DFT results

crystal	space group	theory	result
Be2Ag2RbF7	#155	r²SCAN shifted to the HSE06 gap	photon energy at which the direct absorption coefficient reaches 1 μm⁻¹ 4.97 eV; theoretical absorption onset relative to the band gap 0.67 eV; photon energy at which the direct absorption coefficient reaches 10 μm⁻¹ 6.20 eV; direct-transition absorption coefficient α(589 nm) 0.00 per μm; ideal solar conversion efficiency of a 0.5 micron thick PV cell without phonon-assisted absorption 0.0 %
AgTl2AsSe4	#1	r²SCAN+rVV10	Vzz at the Ag nucleus 15.4 ×10²¹ V/m²; EFG asymmetry parameter η at the Ag site 0.17; Vzz at the As nucleus 1.45 ×10²¹ V/m²; EFG asymmetry parameter η at the As site 0.10; As quadrupolar coupling magnitude 10.9 MHz; highest As NQR frequency 5.46 MHz
Ca6PoSe5	#12	r²SCAN+rVV10	ΔHf -2.19 eV per atom
AuPt6Rh	#12	r2SCAN	Rh local moment 1.13 μ_B; Au local moment 0.07 μ_B